DFT results

formula	symmetry	functional	electron affinity of the monolayer [eV]	single-layer thickness (outermost atoms, center to center) [Å]	strain ε of the layer when freed from the bulk [%]	bulk interlayer spacing [Å]	closest interlayer contact distance [Å]
GeS (germanium monosulfide)	Pmma, no. 51	r²SCAN+rVV10	4.81	4.25	0.0	7.45	3.81